Computed values

At the r²SCAN+rVV10 level, C8H8N18O8 (space group P-1) shows a formation energy of -0.1 eV/atom. According to r²SCAN+SOC, AlCu6Ge (space group P-6m2) has a formation energy of -0.1 eV/atom. According to LDA, HgPb2S4Zn (space group P3m1) has a formation energy of -0.4 eV/atom. At the r2SCAN level, C2GaNiW4 (space group P-6m2) shows a formation energy of 0.2 eV/atom. At the r²SCAN+rVV10 level, CaSe3Sr2 (space group P-3m1) shows a formation energy of -2.4 eV/atom. According to r²SCAN+rVV10, Bi4ClI3O4 (space group Amm2) has a formation energy of -1.2 eV/atom. At the r2SCAN level, Nb4S8Ti (space group R3m) shows a formation energy of -1.4 eV/atom. According to HSE06, Ba4FN3 (space group Pm-3m) (remark: doubtful: it includes the strain energy of another functional's geometry) has a formation energy of -0.7 eV/atom.